Computed values

When BaYMn2O5 [P4/nmm] is calculated with r²SCAN+U, the nearest neighbours (Mn–O) is 1.94 Å, the nearest neighbours (Y–O) is 2.42 Å and the nearest neighbours (Ba–O) is 2.78 Å.

We ran r²SCAN on Sc6Mg5In [Cmmm] and found that its nearest neighbours (Sc–Mg) is 3.07 Å and its nearest neighbours (Sc–In) is 3.10 Å.

We ran r²SCAN on CeRh6Ge4 [P-6m2] and found that its nearest neighbours (Rh–Ge) is 2.47 Å and its nearest neighbours (Ce–Ge) is 3.13 Å.

We ran r²SCAN+rVV10 on KNaCdSnS4 [I-4] and found that its nearest neighbours (Sn–S) is 2.39 Å, its nearest neighbours (Cd–S) is 2.55 Å, its nearest neighbours (Na–S) is 2.76 Å and its nearest neighbours (K–S) is 3.20 Å.

When ScMg2Hf [P4mm] is calculated with r²SCAN, the nearest neighbours (Sc–Hf) is 3.09 Å and the nearest neighbours (Mg–Mg) is 3.12 Å.

We ran r²SCAN on LaScTiIr2 [I-4m2] and found that its nearest neighbours (Sc–Ir) is 2.62 Å, its nearest neighbours (Ti–Ir) is 2.62 Å and its nearest neighbours (La–Ir) is 3.32 Å.

We ran r²SCAN on Y6Zn23 [Fm-3m] and found that its nearest neighbours (Zn–Zn) is 2.57 Å and its nearest neighbours (Y–Zn) is 3.05 Å.

When LiPtCd2 [Fm-3m] is calculated with r²SCAN, the nearest neighbours (Li–Cd) is 2.81 Å and the nearest neighbours (Pt–Cd) is 2.81 Å.